{"compound": "PbC12N4H10Cl2", "space_group": "P-1, no. 2", "method": "r2SCAN+rVV10", "unit-cell volume (Z = 1) [Å³]": 361.3, "volume per atom [Å³]": 12.46}
{"compound": "Mg1 O2 Sn1", "space_group": "P2_1/m, no. 11", "method": "r2SCAN+D3(BJ)", "unit-cell volume [Å³]": 124.4, "number of atoms in the cell": 8}
{"compound": "C1 Mg2 O1 Sc6", "space_group": "Fm-3m, no. 225", "method": "AM05", "unit-cell volume [Å³]": 737.3, "number of atoms in the cell": 40}
{"compound": "Ge3HfTi2O9", "space_group": "P4mm", "method": "rVV10", "unit-cell volume [Å³]": 199.3, "number of formula units Z": 1}
{"compound": "Cs1 In1 O2", "space_group": "R-3m, no. 166", "method": "r2SCAN+rVV10", "unit-cell volume (hexagonal axes, Z = 3) [Å³]": 202.5}
{"compound": "Mg3 O12 Si4 Zn1", "space_group": "C2, no. 5", "method": "r2SCAN+D3(BJ)-ATM", "unit-cell volume [Å³]": 551.8, "number of formula units Z": 2}
{"compound": "ordered Ti3ZnAl0.5In1.5", "space_group": "I4mm, no. 107", "method": "r2SCAN+D3(BJ)+SOC", "unit-cell volume [Å³]": 404.5, "number of atoms in the cell": 24}
{"compound": "F8 Na2 U1", "space_group": "I4/mmm, no. 139", "method": "DFT-r2SCAN", "unit-cell volume [Å³]": 316.4, "number of formula units Z": 2, "volume per atom [Å³]": 14.38}
{"compound": "O1 Se1 Zr1", "space_group": "P2_13, no. 198", "method": "DFT-r2SCAN", "unit-cell volume [Å³]": 199.7, "number of atoms in the cell": 12, "volume per atom [Å³]": 16.65}
{"compound": "Hf3 N4 Sc2", "space_group": "C2/m, no. 12", "method": "DFT-r2SCAN", "unit-cell volume (Z = 2) [Å³]": 230.6}
{"compound": "C6 Ge1 Si3", "space_group": "Cm, no. 8", "method": "MACE-MPA-0 (machine-learned potential)", "remark": "doubtful: it relaxed to a cell whose proportions differ from the given one's by over 8%", "unit-cell volume [Å³]": 199.6, "number of formula units Z": 2}
{"compound": "Nb2 Ru3 Sc1", "space_group": "P4/mmm, no. 123", "method": "DFT-r2SCAN", "unit-cell volume (Z = 1) [Å³]": 95.64, "volume per atom [Å³]": 15.94}
{"compound": "Fe3 Mo1 Si2", "space_group": "P4/mmm, no. 123", "method": "PET-OMat-S (machine-learned potential)", "unit-cell volume (6 atoms) [Å³]": 67.74}
{"compound": "Fe2 Ge2 La1", "space_group": "I4/mmm, no. 139", "method": "DFT-PBEsol", "unit-cell volume (Z = 2) [Å³]": 166.7, "volume per atom [Å³]": 16.67}
{"compound": "NiGe3Se2Te2", "space_group": "Cm", "method": "HISS", "remark": "doubtful: it relaxed to a cell whose proportions differ from the given one's by over 8%", "unit-cell volume (Z = 2) [Å³]": 400.2}
{"compound": "gamma-Ag2WO4", "space_group": "Fd-3m", "method": "BLYP", "unit-cell volume [Å³]": 894.3, "number of atoms in the cell": 56}
{"compound": "VPt4Si5", "space_group": "P3m1", "method": "DFT-r2SCAN", "unit-cell volume (10 atoms) [Å³]": 161.0}
{"compound": "C1 Nb1 V2", "space_group": "Cmcm, no. 63", "method": "vdW-DF3-opt2", "unit-cell volume [Å³]": 188.1, "number of formula units Z": 4, "volume per atom [Å³]": 11.76}
{"compound": "C20H8F2Mn2O8S2", "space_group": "P-1, no. 2", "method": "rVV10", "unit-cell volume (42 atoms) [Å³]": 533.3}
{"compound": "Se6 Sn5", "space_group": "C2/m, no. 12", "method": "DFT-PBEsol", "unit-cell volume (Z = 2) [Å³]": 589.0}
{"compound": "Cr1 Hg2 S6 Ta2", "space_group": "C2/m, no. 12", "method": "r2SCAN+rVV10", "unit-cell volume [Å³]": 502.9, "number of atoms in the cell": 22}
{"compound": "Au1 Pt1", "space_group": "Cmmm, no. 65", "method": "DFT-r2SCAN", "unit-cell volume (4 atoms) [Å³]": 66.14}
{"compound": "Ge4 S1 Se1 Te2", "space_group": "R3m, no. 160", "method": "PET-OMat-S (machine-learned potential)", "unit-cell volume (hexagonal axes) [Å³]": 609.1, "number of formula units Z": 3, "volume per atom [Å³]": 25.38}
{"compound": "Li2 N2 Th1", "space_group": "P-3, no. 147", "method": "MACE-MPA-0 (machine-learned potential)", "unit-cell volume [Å³]": 196.4, "number of atoms in the cell": 15}
{"compound": "Ca1 H2", "space_group": "P-62m, no. 189", "method": "DFT-r2SCAN", "unit-cell volume (Z = 3) [Å³]": 104.9}
{"compound": "Ba2 Ge1 O6 Ti1", "space_group": "P4/mmm, no. 123", "method": "MS1", "unit-cell volume (Z = 1) [Å³]": 125.2}
{"compound": "Au1 In1 Nb9", "space_group": "I4mm, no. 107", "method": "DFT-r2SCAN", "unit-cell volume (Z = 2) [Å³]": 402.2}
{"compound": "O1 Zn1", "space_group": "P6_3mc, no. 186", "method": "DFT-PBE", "unit-cell volume (Z = 4) [Å³]": 99.22}
{"compound": "Co3 Fe4 Ni1", "space_group": "Im-3m, no. 229", "method": "DFT (LDA)", "unit-cell volume [Å³]": 170.5, "number of atoms in the cell": 16, "volume per atom [Å³]": 10.66}
{"compound": "Mg3Sc3Au2", "space_group": "P-62m", "method": "DFT-PBEsol", "unit-cell volume (8 atoms) [Å³]": 167.8, "volume per atom [Å³]": 20.97}
{"compound": "ZrTiCo4", "space_group": "F-43m", "method": "DFT-r2SCAN", "unit-cell volume (24 atoms) [Å³]": 302.8}
{"compound": "Bi2 Cr3", "space_group": "R-3m, no. 166", "method": "OFR2", "unit-cell volume (hexagonal axes, Z = 6) [Å³]": 541.6, "volume per atom [Å³]": 18.05}